Computed values

Mg-Pd-Au-Zn compound Mg2PdAu4Zn [P4/mmm, no. 123] by r²SCAN => shear modulus μ 27.2 GPa, Young's modulus 76.0 GPa, Poisson ratio (ν) 0.40, volumetric mass density 12.7 g/cm^3, modulus of hydrostatic compression 121 GPa, AU 6.6
La6Sb4O12Te3 [Fd-3m] by r²SCAN => E above hull 0.0 meV/atom, atomisation energy per atom 5.61 eV per atom, volumetric mass density 6.47 g/cm^3, spin-orbit-corrected formation energy per atom -2.615 eV per atom